Computed values

r2SCAN+rVV10 run on InGaAs2(100) [zincblende (110)] grown on Sc4C3(110) finished: shortest distance across = 1.97 Å
r²SCAN run on monoclinic SnSb2O6 [C2/c], (001) in-plane biaxial strain of -0.8% finished: energy relative to the unstrained cell = 1.424 meV/atom, mean in-plane stress, positive in tension = -1.964 GPa